Calculated properties

[r²SCAN+rVV10] orthorhombic Pt3Sb2 [Ibam, No. 72]: total spin moment = 0.00 μB per formula unit
[WC] orthorhombic MnNbTa [Imma, No. 74] (remark: another spin order may be lower): total spin moment = 0.88 μB per formula unit
[B3LYP] ScIn7Ga24O48 [Cm]: total spin moment = 0.00 μB per formula unit
[r2SCAN meta-GGA] trigonal CaCu2MgP2 [P-3m1, No. 164]: total spin moment = 0.00 μB per formula unit